| crystal | symmetry | functional | result |
|---|---|---|---|
| Fr2AuO2 | I4/mmm | r2SCAN+rVV10 | electronic density of states N(E_F) with SO coupling 0.44 per eV per atom |
| Sr2PdAuAl4 | Amm2 | r²SCAN | electronic density of states N(E_F) with SO coupling 0.42 per eV per atom |
| LaPtAg | Pnma | r²SCAN | electronic density of states N(E_F) with SO coupling 0.43 per eV per atom |
| ErPdSn | No. 189 | r²SCAN | electronic density of states N(E_F) with SO coupling 0.33 per eV per atom |
| Ag3TeSe4 | No. 12 | r²SCAN | electronic density of states N(E_F) with SO coupling 0.52 per eV per atom |
| Np2PH2Se | No. 164 | r²SCAN | electronic density of states N(E_F) with SO coupling 0.45 per eV per atom |
| La6ScTe8 | No. 148 | r2SCAN+rVV10 | electronic density of states N(E_F) with SO coupling 0.40 per eV per atom |
| In2Sn2S3 | No. 15 | r2SCAN+rVV10 | electronic density of states N(E_F) with SO coupling 0.03 per eV per atom |
| Sb16Se3 | R-3m | r2SCAN+rVV10 | electronic density of states N(E_F) with SO coupling 0.10 per eV per atom |
| Li6CdTl5 | No. 71 | r²SCAN | electronic density of states N(E_F) with SO coupling 0.31 per eV per atom |
| Au4BiSb3 | No. 221 | r²SCAN | electronic density of states N(E_F) with SO coupling 0.50 per eV per atom |
| Ba4TaP4 | No. 137 | r2SCAN+rVV10 | electronic density of states N(E_F) with SO coupling 0.27 per eV per atom |
| La4Pd5Au2 | No. 10 | r²SCAN | electronic density of states N(E_F) with SO coupling 0.41 per eV per atom |
| LaPt2CuZn | I-4m2 | r²SCAN | electronic density of states N(E_F) with SO coupling 0.43 per eV per atom; spin-orbit-corrected cohesive energy E_coh 4.65 eV atom⁻¹ |
| Nd2HoIn3Te6 | No. 12 | r2SCAN+rVV10 | electronic density of states N(E_F) with SO coupling 0.03 per eV per atom |
| VTeS2 | No. 10 | r2SCAN+rVV10 | electronic density of states N(E_F) with SO coupling 0.39 per eV per atom |